Simulation summary

formula, space group, theory, conventional cell volume [Å³], number of atoms in the cell
Ti6Ru6AsP5, P-62m, r²SCAN+rVV10, 248.4, 18